Computed values

## AgCdGaTe3 in C2221, bands: hse06, direction: fastest, kelvin: 300, field: 20, length: 50
ensemble Monte Carlo (on r²SCAN's valleys corrected by HSE06) results
electron ⟨v⟩ over the first 50 nm travelled at F = 20 kV/cm: 1.85 10⁷ cm/s
longitudinal electron mobility (∥ E, Monte Carlo): 2300 cm²/(V s)